Sn6SiO8 (No. 216) was studied in r2SCANh, where its net moment per formula unit equals 0.00 μB.

Within r²SCAN, WSb2O6 (No. 14) is found to have a net moment per formula unit of 0.00 μB.

Within LDA, CoAg2Cu3 (P-3m1) (remark: another spin order may be lower) is found to have a net moment per formula unit of 1.46 μB.

TlRb2H3S3 (No. 8) was studied in HSE06, where its net moment per formula unit equals 0.00 μB.

CoHfB2O6 (No. 148) was studied in r2SCAN+U, where its net moment per formula unit equals 0.00 μB.

Within r²SCAN, VLaSrO4 (No. 63) (remark: another spin order may be lower) is found to have a net moment per formula unit of 2.00 μB.

Mo2Se3S (No. 156) was studied in r2SCAN+rVV10, where its net moment per formula unit equals 0.00 μB.

CrPd2AgO4 (No. 15) was studied in r²SCAN (remark: another spin order may be lower), where its net moment per formula unit equals 1.00 μB.